First-principles data

r2SCAN+rVV10 run on In₃Se₄ (space group R-3m) finished: unit cell volume (hexagonal axes) = 530.2 Å³, number of formula units Z = 3
HSE06 run on GaN (space group P3m1) finished: unit cell volume (Z = 8) = 184.8 Å³, volume per atom = 11.55 Å³
r2SCAN+rVV10 run on NbIn₇Sb₈ (space group F-43m) finished: unit cell volume (64 atoms) = 2204 Å³
r2SCAN+U run on Ag₃NiF₆ (space group Pmma) finished: unit cell volume = 284.4 Å³, number of formula units Z = 2
BEEF-vdW run on NiTe₂ (space group Pnnm) finished: unit cell volume = 141.8 Å³, number of atoms in the cell = 6, volume per atom = 23.63 Å³
r2SCAN run on Ru2Co2Ag (space group I4mm) (remark: doubtful) finished: unit cell volume = 133.3 Å³, number of atoms in the cell = 10
r2SCAN run on phi-Mn₃Al₁₀ finished: unit cell volume = 384.8 Å³, number of atoms in the cell = 26
r2SCAN+U run on Cu₅Cr₂O₂(PO₄)₄ (space group C2) finished: unit cell volume (Z = 2) = 636.3 Å³
PBEsol run on antiperovskite Ti₃AlN finished: unit cell volume = 68.49 Å³, number of atoms in the cell = 5, volume per atom = 13.70 Å³
vdW-DF-cx run on Na₂PdCl₆ (space group R-3) finished: unit cell volume (hexagonal axes, Z = 3) = 620.1 Å³, volume per atom = 22.97 Å³
PBEsol run on In₃GaP₄ (space group Pmm2) finished: unit cell volume (8 atoms) = 191.8 Å³
HSE06 run on CuAlSnTe₄ (space group I-4) finished: unit cell volume = 445.4 Å³, number of formula units Z = 2
r2SCAN run on CeMg2Si2-type BaPd₂As₂ finished: unit cell volume (Z = 1) = 111.5 Å³
r2SCAN+rVV10 run on PbSbO₂Br (space group Cmcm) finished: unit cell volume = 393.0 Å³, number of formula units Z = 4, volume per atom = 19.65 Å³
r2SCANh run on RbSr₃ZnPAs₂ (space group Pmm2) finished: unit cell volume = 287.5 Å³, number of atoms in the cell = 8, volume per atom = 35.94 Å³
PBEsol run on hexagonal InGaO3 (space group P63/mmc) finished: unit cell volume = 115.5 Å³, number of formula units Z = 2